DFT results

When delta1-lithium zinc orthophosphate is calculated with r2SCAN meta-GGA, the field gradient Vzz (Li) is 0.062 ×10²¹ V/m², the field gradient's asymmetry (Li) is 0.87, the quadrupole coupling size (Li) is 0.060 MHz, the highest NQR line (Li) is 0.034 MHz, the field gradient Vzz (Zn) is 2.06 ×10²¹ V/m² and the field gradient's asymmetry (Zn) is 0.79. When lithium hexafluorohafnate (No. 162) (at a pressure of 6 GPa) is calculated with QSGW (remark: doubtful: the step to a band edge, which was taken from another method's bands, may not hold here), the calculated band gap is 13.99 eV. We ran HSE06 + spin-orbit coupling on Ti2ReB2 (P4/mbm) and found that its undoped Seebeck coefficient (300 K) is 7 μV/K, its undoped Seebeck coefficient (600 K) is 12 μV/K and its undoped Seebeck coefficient (900 K) is 16 μV/K. We ran r2SCAN meta-GGA on AgPtLa₂Ge₄ (No. 38) and found that its energy of formation is -0.77 eV/atom. We ran r²SCAN+rVV10 on La₂SrTe₃ (No. 71) and found that its resistivity times mean free path along worst axis is 27.9 ×10⁻¹⁶ Ω m². When Y2Mg2Cu3 (C2/m) is calculated with r2SCAN meta-GGA, the plasma frequency is 3.01 eV, the rms Fermi velocity is 3.83 ×10⁵ m/s, the resistivity times mean free path is 22.5 ×10⁻¹⁶ Ω m², the lowest plasma frequency is 2.44 eV, the highest plasma frequency is 3.66 eV and the resistivity times mean free path along best axis is 16.2 ×10⁻¹⁶ Ω m². When C₁₈H₁₀F₂N₂S₄ (No. 2) is calculated with HSE06+D3(BJ) (remark: doubtful: it includes the strain energy of another functional's geometry), the energy of formation is -0.07 eV/atom. When Ir₃CoCr (No. 2) is calculated with r2SCAN meta-GGA, the nearest neighbours (Co–Co) is 2.55 Å and the nearest neighbours (Cr–Ir) is 2.60 Å. When InMnPt₂ (No. 139) is calculated with r²SCAN + spin-orbit coupling, the spin magnetisation is 0.79 T. When Zr₂Y₂N₃ (No. 12) is calculated with r2SCAN meta-GGA, the colour CIELAB (L*) is 69, the colour CIELAB (a*) is -2, the colour CIELAB (b*) is 2 and the colour CIELAB (C*) is 3. When Sr₂SF₂ (No. 164) is calculated with PBE0 (remark: without LO-TO splitting), the top optical phonon is 287 cm-1. When Hf2CuIn (I4/mmm) is calculated with r2SCAN meta-GGA, the absorption of a small sphere in water (400 to 700 nm) is 15 μm²/μm³ and the absorption of a small sphere in water (700 to 1350 nm) is 5.9 μm²/μm³.